DFT results

Crystal, Symmetry, Functional, Remark, Result, observed
Ca2GeO4, "Imma, #74", DFT (r2SCAN), -, mass per unit volume 3.87 g/cm3; decomposition energy (negative if stable) 92 meV atom⁻¹; atomisation energy per atom 5.48 eV per atom, Ca2GeO4 (α): density 3.62 g/cm³
amorphous GaGeSe (atomic ratio Ga:Ge:Se = 25:40:35), -, r2SCAN+rVV10, a learned potential made the glass, dens. 5.03 g/cm3, -